{"formula": "Al5HfNi2(114) slab", "sg": "I4/mmm, #139", "xc": "BEEF-vdW, on RPBE's structures", "ΔE_ads of Cl* (DFT, BEEF-vdW) [eV]": -1.72}